DFT results

crystal & symmetry & functional & result \\
\hline
tetragonal FeMnN$_2$ & I$\bar{4}$2d, tetragonal & DFT (r2SCAN) & average Bader charge of Mn 1.48 e; average Bader charge of Fe 1.36 e; average Bader charge of N -1.42 e \\
Ba4Sr4Cu7CoO24 & Cm & DFT (r2SCAN) & average Bader charge of Ba 1.59 e; average Bader charge of Sr 1.64 e; average Bader charge of Cu 1.41 e; average Bader charge of Co 1.75 e; average Bader charge of O -1.02 e \\
K3Np3HfS8 & R-3m & r²SCAN+rVV10 & average Bader charge of K 0.81 e; average Bader charge of Np 1.88 e; average Bader charge of Hf 2.25 e; average Bader charge of S -1.29 e \\
Ti3Nb2Ge4 & Pnma & DFT (r2SCAN) & average Bader charge of Ti 1.21 e; average Bader charge of Nb 0.91 e; average Bader charge of Ge -1.36 e \\
Mn3GeBr8 & R-3m & r²SCAN+U+rVV10 & average Bader charge of Mn 1.35 e; average Bader charge of Ge 1.00 e; average Bader charge of Br -0.63 e \\
GaZnPd₂Mg & P2₁/m, No. 11 & DFT (r2SCAN) & average Bader charge of Mg 1.60 e; average Bader charge of Pd -0.93 e; average Bader charge of Zn 0.08 e; average Bader charge of Ga 0.19 e \\
monoclinic CrY$_2$N$_4$ & P2$_1$/m, monoclinic & DFT (r2SCAN) & average Bader charge of Y 2.08 e; average Bader charge of Cr 1.73 e; average Bader charge of N -1.47 e \\
tetragonal Pt$_2$Rh$_5$W & I4/mmm, tetragonal & DFT (r2SCAN) & average Bader charge of W 1.21 e; average Bader charge of Rh -0.14 e; average Bader charge of Pt -0.25 e \\
orthorhombic Zn$_6$Cu$_5$Pd & Cmmm, orthorhombic & DFT (r2SCAN) & average Bader charge of Pd -0.62 e; average Bader charge of Cu -0.14 e; average Bader charge of Zn 0.22 e \\
orthorhombic Y$_4$LaSe$_6$ & Cmcm, orthorhombic & r²SCAN+rVV10 & average Bader charge of La 1.80 e; average Bader charge of Y 1.76 e; average Bader charge of Se -1.48 e \\
orthorhombic Pt$_2$PdMg$_3$ & Cmmm, orthorhombic & DFT (r2SCAN) & average Bader charge of Mg 1.61 e; average Bader charge of Pd -1.28 e; average Bader charge of Pt -1.78 e \\
BaLa2Ir & R3m & DFT (r2SCAN) & average Bader charge of Ba 0.25 e; average Bader charge of La 0.93 e; average Bader charge of Ir -2.11 e \\
trigonal In$_3$Pt$_2$ & P$\bar{3}$m1, trigonal & DFT (r2SCAN) & average Bader charge of Pt -1.15 e; average Bader charge of In 0.77 e \\
Cs2KInH6 & Fm-3m & DFT (r2SCAN) & average Bader charge of Cs 0.78 e; average Bader charge of K 0.78 e; average Bader charge of In 1.22 e; average Bader charge of H -0.59 e \\
orthorhombic FeRbF$_3$ & Cmmm, orthorhombic & r²SCAN+U & average Bader charge of Rb 0.90 e; average Bader charge of Fe 1.59 e; average Bader charge of F -0.83 e \\
rhombohedral Al$_7$Ag$_2$Y$_2$Ca & R$\bar{3}$m, rhombohedral & DFT (r2SCAN) & average Bader charge of Ca 1.39 e; average Bader charge of Y 1.42 e; average Bader charge of Ag -1.39 e; average Bader charge of Al -0.21 e \\